Computed values

Task: estimate the r2SCAN+U+rVV10 result for V3Br7Cl [P3m1, No. 156].
Answer: magnetization 0.29 T and degree of spin polarisation at the Fermi energy 100 %

Task: estimate the DFT-r2SCAN result for Ta5Nb4V [P4/mmm, No. 123].
Answer: elastic stiffness constant C11 254 GPa, elastic stiffness constant C12 148 GPa, elastic stiffness constant C13 138 GPa, elastic stiffness constant C33 265 GPa, elastic stiffness constant C44 43.8 GPa and elastic stiffness constant C66 48.1 GPa

Q: What does DFT-HSE06 give for Sn in place of Ge or Si at the interface of Si0.5Ge0.5 on Si(001) (1.69×10¹⁴ per cm²) (remark: the alloy is an ordered stand-in)?
A: The relative energy E_rel on an interior Si lattice site (main interface site taken as zero) is 0.04 eV, the site energy w.r.t. the main interface site (substitutional, 1st Si atomic layer) is 0.00 eV, the ΔE (substituting for Ge in Si0.5Ge0.5 atomic layer 2, relative to the main interface site) is 0.01 eV and the E_rel (Si site, Si0.5Ge0.5 interior, main interface site = 0) is 0.01 eV.

Q: What does r2SCAN+rVV10 give for monoclinic NbTe2 [C2/m] (at 300 K)?
A: The median mean free path of heat carriers is 35 nm, the median phonon group velocity (heat-carrying modes) is 1.8 km/s and the median lifetime of heat-carrying phonons is 20 ps.